First-principles data

* BaMgZn4Al2 [R-3m, no. 166]: DFT (r2SCAN) permittivity at 633 nm (ε1) -6.5, permittivity at 633 nm (ε2) 27
* Pr6N3S4Br [Pnma, no. 62]: DFT (r2SCAN) (remark: 4f levels left out) energy above hull 0.0 meV/atom, density 5.59 g/cm³
* Ga4SnS7 [Pc, no. 7], p-type transport: r2SCAN + SOC Seebeck coefficient at 300 K (doping 1e+18 per cm³) 591 μV/K, Seebeck coefficient at 300 K (doping 1e+19 per cm³) 394 μV/K, Seebeck coefficient at 300 K (doping 1e+20 per cm³) 206 μV/K, Seebeck coefficient at 300 K (doping 1e+21 per cm³) 66 μV/K
* FePd3Pt2 [P2_1/m, no. 11]: DFT (r2SCAN) plasma frequency 5.06 eV, rms Fermi velocity 4.28 ×10⁵ m/s, resistivity times mean free path 9.87 ×10⁻¹⁶ Ω m², lowest plasma frequency 3.75 eV, highest plasma frequency 6.44 eV, resistivity times mean free path along best axis 5.87 ×10⁻¹⁶ Ω m²
* Au2Sb [Fm-3m, no. 225]: r2SCAN+D3(BJ)-ATM formation energy 0.11 eV per atom
* MgPd2Sb [Fm-3m, no. 225], recoil-free γ-ray resonance absorption by antimony-121: DFT (r2SCAN) isomer shift against InSb (Sb) 1.07 mm/s, quadrupole coupling (Sb) 0.00 mm/s
* TlSbSeS [P2_1/m, no. 11]: vdW-DF-cx density 6.77 g/cm³, energy above competing phases 20 meV/atom
* La3Ag3Zn8 [C2/m, no. 12], Hf at the La position (site 1 of 2), 1/6 substitution: optPBE-vdW density of states within about 0.4 eV of the Fermi level 0.601 states/eV per atom
* V(110) (Im-3m)/TaSb2(001) (C2/m) junction: r2SCAN+rVV10 work of separation 4.03 J/m², shortest distance across 2.48 Å, contact potential 1.22 eV
* Na2HOBr [P2_1/m, no. 11]: SevenNet-0 (machine-learned potential) volume 17.4 Å³ per atom
* Co2FeAl [Fm-3m, no. 225]: DFT (PBEsol) current weighted mean free path at 300 K 26 nm, currents spin polarisation towards the majority 70 %
* Na5VCl8 [Cmmm]: r2SCAN+U+rVV10 energy above hull 7 meV/atom, density 2.24 g/cm³
* Ag2GeSbTe4 [P2/m, no. 10]: r2SCAN+rVV10 elastic constant (C46) 11.7 GPa
* amorphous La2O3–TiO2 (78.6 mol% La2O3, 21.4 mol% TiO2): r2SCAN+rVV10 (remark: a learned potential made the glass) density 6.06 g/cm³
* BaAu5Ge2 [Immm, no. 71]: DFT (r2SCAN) quadrupole coupling size (Ge) 46.4 MHz, highest NQR line (Ge) 7.40 MHz
* V2Ru3Ir [P2/m, no. 10]: DFT (r2SCAN) field gradient Vzz (V) 1.45 ×10²¹ V/m², quadrupole coupling size (V) 1.82 MHz, highest NQR line (V) 0.390 MHz